Within DFT (LDA), NaPO3 (space group R-3c) is found to have a volume of the unit cell (hexagonal axes) of 231.1 Å³ and a number of formula units Z of 6.
Ga3In2As4Sb (space group Cm) was studied in GFN1-xTB (tight binding), where its cell volume equals 510.2 Å³, its number of formula units Z equals 2 and its volume per atom equals 25.51 Å³.
Within DFT (r2SCAN), cobalt monoboride (space group Pnma) is found to have a unit-cell volume (8 atoms) of 60.48 Å³ and a volume per atom of 7.560 Å³.
TiSnS (space group P3m1) was studied in DFT-PBEsol, where its conventional cell volume (Z = 1) equals 56.91 Å³ and its volume per atom equals 18.97 Å³.
Within rev-vdW-DF2, hexagonal zinc telluride (space group P63mc) is found to have a unit cell volume of 118.3 Å³ and a number of formula units Z of 2.
lithium strontium orthosilicate (space group I-42m) was studied in hybrid DFT (HSE06), where its cell volume V equals 178.0 Å³ and its number of formula units Z equals 2.
Within PET-OMat-S (machine-learned potential), TaNbCo6 (space group P4/mmm) is found to have a unit cell volume of 96.42 Å³, a number of atoms in the cell of 8 and a volume per atom of 12.05 Å³.
Ba2Ga3Ge (space group P6/mmm) was studied in DFT-PBEsol, where its unit cell volume equals 326.7 Å³ and its number of atoms in the cell equals 12.